Calculated properties

Within BLYP, Na2SrGeS4 (R3c) is found to have a volume of the unit cell (hexagonal axes, Z = 18) of 3662 Å³.